With rVV10, we obtain for Pt3TaS3Se5 (space group No. 156) a volumetric mass density of 8.105 g/cm³, an average nearest-neighbor distance of 2.526 Å, a unit cell dimension a of 3.673 Å, a length of lattice vector c of 22.04 Å and an average of the 6 shortest interatomic distances from the Ta site of 2.659 Å.
Calculations on MoNbTiSi5 (space group No. 123) with HSEsol yield a theoretical energy band gap of 0.0 eV.